Simulation summary

H2Mg2O3 (P-3m1) / BEEF-vdW / frequency of the lowest Γ-point optical mode (negative values denote imaginary frequencies): 134.0 cm⁻¹
hexagonal Sc5Pb3 (P63/mcm, no. 193) / PBEsol / N(E) within ~0.4 eV of E_F: 0.776 states/eV per atom
LaPt2ZnSi (P4/nmm) / r2SCAN / shortest Pt–Si distance: 2.41 angstrom / shortest Pt–Zn distance: 2.63 angstrom / shortest La–Pt distance: 3.18 angstrom
Ca5C4S (Cm) / r2SCAN / average net Bader charge per C atom: -0.98 e / average net Bader charge per S atom: -1.60 e
ScGa2Si (P4/mmm) / r2SCAN / average Bader volume of Sc: 10.8 Å3 / average Bader volume of Ga: 17.6 Å3 / average Bader volume of Si: 20.4 Å3
Fe2OF3 (Amm2), temperature: 300, grain: 50 / Boltzmann equation in r²SCAN+U (remark: without scattering by spins) / directionally averaged κ_L at 300 K (BTE, r2SCAN+U): 6.47 W/(m·K) / r2SCAN+U BTE phonon thermal conductivity κ_ph in the direction of poorest heat conduction at 300 K: 5.67 W/(m·K) / κ_L,max/κ_L,min at 300 K from the r²SCAN+U phonon BTE: 1.40 / κ_l,avg at T = 300 K and grain size d = 50 nm from r²SCAN+U: 4.8 W/(m·K)
monoclinic C16H12CuN4O4 (C2/c, no. 15) / r²SCAN+rVV10 / conduction-band density-of-states effective mass: 6.1 m₀ / N_C (300 K): 3.8e+20 cm⁻³ / separation between the lowest conduction band and the next one of the same spin: 0.00 eV / energy separation to the opposite-spin conduction band minimum: 1.24 eV / effective mass of holes: 3.9 m₀ / m*_DOS,h: 5.1 m₀
monoclinic Cu2CdSnTeSe3 (Cm, no. 8) / r²SCAN+rVV10 / bulk/shear modulus ratio: 2.87 / longitudinal sound velocity: 3.86 km s⁻¹ / S-wave velocity V_S: 1.89 km s⁻¹ / v_m: 2.12 km s⁻¹ / Debye temperature: 214 K / amorphous limit of the lattice thermal conductivity: 0.49 W/(m·K)
tetragonal LaYPd6 (P4/mmm, no. 123), (211)-oriented surface / r2SCAN / E_vac − E_F: 3.64 eV
monoclinic Sc5MoN6 (C2/m, no. 12) / HSE06 / hole effective mass along the heaviest direction: 2.1 m₀ / m*_DOS,h: 2.3 m₀ / effective density of states in the valence band at 300 K: 8.6e+19 cm⁻³
bilayer with Mo0.5W0.5Te2 on top of PtTeS / r²SCAN+rVV10 (remark: unreliable, as it has next to no gap) / E_b: 18.09 meV/Å^2 / d_int: 3.45 angstrom / interface dipole barrier: -0.622 eV
Zr3Ag2PdAl3 (P-62m) / PBEsol+DMFT / highest long-lived on-site d-electron moment in the paramagnetic (PM) phase: 0.020 μB / largest unscreened (instantaneous) d-shell local moment: 0.776 μB / quasiparticle mass renormalization: 1.001